Within r²SCAN, ZrCl [R-3m, No. 166] is found to have a negative of the ratio of the real to the imaginary part of the permittivity at 633 nm of 0.00, a R(633 nm) of 33 % and a T_vis (daylight, 10 nm thick film) of 43 %.
Within r²SCAN, CaNi2Si2 [I4/mmm, No. 139] is found to have a negative of the ratio of the real to the imaginary part of the permittivity at 633 nm of 0.88, a R(633 nm) of 71 % and a polarization contrast in reflectance at 633 nm of 1 points.
Within r²SCAN, WC-type ZrSe is found to have a negative of the ratio of the real to the imaginary part of the permittivity at 633 nm of 0.00, a R(633 nm) of 48 % and a visible light transmittance of a 10 nm thick film of 28 %.